Calculated properties

crystal, symmetry, case, functional, highest power factor over relaxation time (300 K) [×10¹⁰ W/(m K² s)], highest power factor over relaxation time (600 K) [×10¹⁰ W/(m K² s)], highest power factor over relaxation time (900 K) [×10¹⁰ W/(m K² s)]
trigonal Ba2MgH6, P-3m1, p-type transport, r2SCAN + SOC, 25, 48, 67